Compound & Space group & Case & Functional & Remark & Result \\
\hline
GaTeCl & #58 & substitutional magnesium on the gallium site (Mg$_{\mathrm{Ga}}$), in the growth that favours it most & r2SCAN+rVV10 with HSE06 band edges & further charges may be stable & energy of formation for net charge 0 with the electron chemical potential at the VBM 2.12 eV; energy of formation for net charge -1 with the electron chemical potential at the VBM 3.06 eV \\
high-pressure clinoenstatite (MgSiO$_{3}$) & - & silicon monovacancy (V$_{\mathrm{Si}}$), in the growth that favours it most & r2SCAN with HSE06 band edges & - & energy of formation for net charge +2 with the electron chemical potential at the VBM 3.93 eV; energy of formation for net charge +1 with the electron chemical potential at the VBM 4.57 eV; energy of formation for net charge 0 with the electron chemical potential at the VBM 6.09 eV; energy of formation for net charge -1 with the electron chemical potential at the VBM 8.74 eV; energy of formation for net charge -3 with the electron chemical potential at the VBM 15.34 eV; energy of formation for net charge -4 with the electron chemical potential at the VBM 20.30 eV \\
SrZnAsF & #129 & fluorine-on-arsenic antisite (F$_{\mathrm{As}}$), in the growth that favours it most & r2SCAN with HSE06 band edges & further charges may be stable & energy of formation for net charge +2 with the electron chemical potential at the VBM 1.47 eV; energy of formation for net charge +1 with the electron chemical potential at the VBM 1.92 eV; energy of formation for net charge 0 with the electron chemical potential at the VBM 1.84 eV \\
stannite CuZn$_{2}$GaSe$_{4}$ & - & substitutional silicon on the gallium site (Si$_{\mathrm{Ga}}$), in the growth that favours it most & r2SCAN with HSE06 band edges & - & energy of formation for net charge +1 with the electron chemical potential at the VBM -0.37 eV; energy of formation for net charge 0 with the electron chemical potential at the VBM 1.42 eV; energy of formation for net charge -1 with the electron chemical potential at the VBM 3.46 eV \\